InGa2AsSb2 (P3m1) by MACE-MPA-0 (machine-learned potential) -> unit-cell volume (6 atoms) 179.3 Å³
strontium sulfite (SrSO3) (No. 11) by DFT (r2SCAN) -> unit-cell volume 141.4 Å³, number of formula units Z 2
ZrPd3Ge2Si2 (No. 6) by SG4 -> volume of the unit cell 125.7 Å³, number of formula units Z 1, volume per atom 15.71 Å³
VNb2TaO8 (No. 44) by DFT (r2SCAN) (remark: not the ground state) -> cell volume (24 atoms) 277.2 Å³
Rb2MnCu2Te4 (C2/m) by DFT (r2SCAN) -> unit-cell volume (Z = 2) 551.3 Å³, volume per atom 30.63 Å³
Cu2InAlS4 (P-3m1) by DFT-PBE -> cell volume V 168.6 Å³, number of atoms in the cell 8
CdZnTe2 (No. 25) by hybrid DFT (HSE06) -> unit cell volume 384.9 Å³, number of formula units Z 3
CoAg3Cu2 (No. 99) by DFT-PBE -> cell volume (Z = 1) 88.50 Å³, volume per atom 14.75 Å³
TiInCl6 (R-3) by DFT (r2SCAN) -> unit cell volume (hexagonal axes, Z = 3) 570.7 Å³, volume per atom 23.78 Å³
In2Ga2N3Sb (No. 6) by hybrid DFT (HSE06) -> unit-cell volume (8 atoms) 135.7 Å³
SrMg3Pd2 (P6/mmm) by rev-vdW-DF2 -> volume of the conventional unit cell (Z = 1) 130.8 Å³, volume per atom 21.81 Å³
NiHfS2 (No. 160) by r²SCAN+rVV10 -> volume of the unit cell (hexagonal axes, Z = 3) 211.9 Å³
Sn2Ge2Te3S3 (No. 4) by rVV10 -> unit-cell volume 604.8 Å³, number of atoms in the cell 20
SrHfZn2 (No. 123) by DFT-PBE -> conventional cell volume 90.14 Å³, number of formula units Z 1
CoCr2SnO6 (No. 146) by HISS -> unit cell volume (hexagonal axes) 308.9 Å³, number of atoms in the cell 30
Au3Sb4Sn2 (P-3m1) by DFT-PBEsol -> unit cell volume (9 atoms) 229.1 Å³
RuCo7 (No. 187) by DFT (r2SCAN) -> unit cell volume (8 atoms) 89.21 Å³
Co4Fe3Pd (No. 187) by OFR2 -> volume of the unit cell 91.36 Å³, number of atoms in the cell 8
SrCaNBr (No. 164) by r²SCAN+rVV10+SOC -> unit cell volume (8 atoms) 176.4 Å³
Zr3W2AlC2 (No. 156) by DFT (r2SCAN) -> conventional cell volume (8 atoms) 128.0 Å³, volume per atom 16.00 Å³
ReF6 (R-3) by rVV10 -> volume of the unit cell (hexagonal axes, 21 atoms) 291.5 Å³
SiSn (No. 51) by OFR2 -> conventional cell volume 106.4 Å³, number of formula units Z 2
NaGaTe2 (No. 122) by r²SCAN+rVV10 -> cell volume V (Z = 4) 525.8 Å³
LaAg2SnGe (No. 107) by DFT-PBEsol -> unit-cell volume (Z = 2) 219.6 Å³
K5Sr2O2 (I-42m) by DFT (r2SCAN) -> unit cell volume (72 atoms) 3697 Å³
HgSb2S4 (C2/m) by r²SCAN+rVV10 -> volume of the conventional unit cell 698.9 Å³, number of atoms in the cell 28, volume per atom 24.96 Å³
Al2Ti (No. 225) by PET-OMat-S (machine-learned potential) -> conventional cell volume (12 atoms) 238.8 Å³
ZrTiVO6 (Pca21) by r²SCAN+U -> volume of the conventional unit cell (Z = 4) 373.7 Å³
10H-silicon carbide (No. 156) by SevenNet-l3i5 (machine-learned potential) -> unit cell volume 209.9 Å³, number of formula units Z 10
Mg2GeSe4 (No. 121) by r²SCAN+rVV10 -> volume of the conventional unit cell 379.3 Å³, number of formula units Z 2
K2Be2Si6O15 (No. 36) by DFT (r2SCAN) -> unit cell volume (100 atoms) 1329 Å³, volume per atom 13.29 Å³
TiIn (P4/mmm) by DFT (r2SCAN) -> unit cell volume (2 atoms) 37.97 Å³